With PBEsol, we obtain for Cr1 Pt4 [#2] a unit cell volume of 72.36 Å³ and a number of atoms in the cell of 5.
With LDA, we obtain for B3AlSb4 [Amm2] a unit cell volume (Z = 2) of 322.1 Å³.
Calculations on BeGeN2 [Pna21] with r²SCAN+rVV10 yield a unit cell volume (16 atoms) of 146.2 Å³ and a volume per atom of 9.140 Å³.
With r²SCAN, we obtain for strontium nitride bromide [#160] a unit cell volume (hexagonal axes, Z = 3) of 295.2 Å³ and a volume per atom of 24.60 Å³.
Calculations on beta-NaFeO2-type lithium gallium selenide with rev-vdW-DF2 yield a unit cell volume (16 atoms) of 377.6 Å³ and a volume per atom of 23.60 Å³.
Calculations on Hg2 Mg5 S6 Se1 [#44] with PBEsol yield a unit cell volume (Z = 2) of 666.6 Å³.
With r²SCAN-L, we obtain for C5 Sn3 Ti2 [#156] a unit cell volume of 147.7 Å³ and a number of formula units Z of 1.
Calculations on Ga1 In1 Se1 Te1 [#156] with PBE+D3(BJ) yield a unit cell volume of 473.5 Å³ and a number of formula units Z of 4.
With r²SCAN, we obtain for Cr1 Mn1 W1 [#74] a unit cell volume (Z = 4) of 154.4 Å³.
With LDA, we obtain for In2 S1 Sn1 [#122] a unit cell volume (16 atoms) of 481.0 Å³.
With r²SCAN, we obtain for Ca1 O5 Ti2 [#63] a unit cell volume of 477.3 Å³ and a number of formula units Z of 4.
With PET-MAD-S 1.6 (machine-learned potential), we obtain for N1 O1 Ta1 [#12] a unit cell volume of 322.0 Å³ and a number of formula units Z of 8.
With HSE06, we obtain for Co4 Ge2 Ni3 [#164] (remark: doubtful) a unit cell volume (Z = 1) of 106.5 Å³.
With r²SCANh, we obtain for Na2 S6 Sn2 Zn1 [#43] a unit cell volume of 2262 Å³, a number of atoms in the cell of 88 and a volume per atom of 25.71 Å³.
Calculations on Hf3 S1 Se2 Te3 [#156] with rev-vdW-DF2 yield a unit cell volume (9 atoms) of 240.8 Å³.
Calculations on Ag2 As4 Fe3 Hf1 [#14] with r²SCAN+rVV10 yield a unit cell volume (Z = 8) of 1252 Å³.
Calculations on Ba1 Ga1 Pd1 [#198] with r²SCAN yield a unit cell volume of 327.4 Å³, a number of atoms in the cell of 12 and a volume per atom of 27.28 Å³.
With r²SCAN, we obtain for Rh2 Ru1 [#139] a unit cell volume of 81.86 Å³, a number of formula units Z of 2 and a volume per atom of 13.64 Å³.
Calculations on La2 Mg1 Mo1 O6 [#14] with r²SCAN+U yield a unit cell volume of 254.8 Å³ and a number of formula units Z of 2.
Calculations on Bi1 Sb1 Se5 Sn2 [#36] with PBEsol yield a unit cell volume (36 atoms) of 1015 Å³.
Calculations on Al2 Li1 Na1 Se4 [#20] with PET-OMat-S (machine-learned potential) yield a unit cell volume of 843.9 Å³, a number of atoms in the cell of 32 and a volume per atom of 26.37 Å³.
With WC, we obtain for Mo1 P2 Zr1 [#44] a unit cell volume (8 atoms) of 129.0 Å³.
Calculations on As1 Bi1 O6 Sr1 [#149] with HSE06 yield a unit cell volume (Z = 1) of 127.3 Å³.
Calculations on Ca1 F6 Ge1 [#148] with PET-MAD-S 1.6 (machine-learned potential) yield a unit cell volume (hexagonal axes) of 340.1 Å³ and a number of atoms in the cell of 24.